First-principles data

BaSrPd<sub>2</sub>In<sub>4</sub> (Amm2) was studied in r2SCAN, where its real part of the relative permittivity at 633 nm equals -1.6 and its imaginary part of the relative permittivity at 633 nm equals 16.

Within r2SCAN, LaYPdZn (Amm2) is found to have a real part of the relative permittivity at 633 nm of -7.0 and an imaginary part of the relative permittivity at 633 nm of 11.

La2Pt4Zn3Sn (P-4m2) was studied in r2SCAN, where its real part of the relative permittivity at 633 nm equals -4.0 and its imaginary part of the relative permittivity at 633 nm equals 14.

Within r2SCAN, YbPt (Pnma) is found to have a real part of the relative permittivity at 633 nm of 1.8 and an imaginary part of the relative permittivity at 633 nm of 21.

Within r2SCAN, Co6TmGe6 (P6/mmm, no. 191) is found to have a real part of the relative permittivity at 633 nm of 6.5 and an imaginary part of the relative permittivity at 633 nm of 15.

Within r2SCAN, YMgZn<sub>2</sub> (Fm-3m) is found to have a real part of the relative permittivity at 633 nm of -0.23 and an imaginary part of the relative permittivity at 633 nm of 11.

Within r2SCAN, BaPtZn (P63/mmc) is found to have a real part of the relative permittivity at 633 nm of -2.6 and an imaginary part of the relative permittivity at 633 nm of 14.

Sr<sub>3</sub>Pd<sub>2</sub>Sn<sub>3</sub> (C2/m) was studied in r2SCAN, where its real part of the relative permittivity at 633 nm equals -5.0 and its imaginary part of the relative permittivity at 633 nm equals 12.

BaAu4Zn6 (P-6m2) was studied in r2SCAN, where its real part of the relative permittivity at 633 nm equals -19 and its imaginary part of the relative permittivity at 633 nm equals 17.

Ni<sub>5</sub>Ga<sub>3</sub>Sn<sub>2</sub> (Cmcm) was studied in r2SCAN, where its real part of the relative permittivity at 633 nm equals 0.92 and its imaginary part of the relative permittivity at 633 nm equals 14.

Within r2SCAN, ThB<sub>12</sub> (Fm-3m) is found to have a real part of the relative permittivity at 633 nm of 9.0 and an imaginary part of the relative permittivity at 633 nm of 4.6.

Within r2SCAN, L12 La<sub>3</sub>In (Pm-3m) is found to have a real part of the relative permittivity at 633 nm of -12 and an imaginary part of the relative permittivity at 633 nm of 25.

L12 Mn3Ir (Pm-3m) was studied in r2SCAN, where its real part of the relative permittivity at 633 nm equals 4.3 and its imaginary part of the relative permittivity at 633 nm equals 33.

Within r2SCAN, ScMgRhPd (F-43m) is found to have a real part of the relative permittivity at 633 nm of -7.6 and an imaginary part of the relative permittivity at 633 nm of 12.

Within r2SCAN, V<sub>2</sub>Ir<sub>5</sub>Pd (Amm2) is found to have a real part of the relative permittivity at 633 nm of 12 and an imaginary part of the relative permittivity at 633 nm of 54.

CaGaAl (Pnma) was studied in r2SCAN, where its real part of the relative permittivity at 633 nm equals 10 and its imaginary part of the relative permittivity at 633 nm equals 26.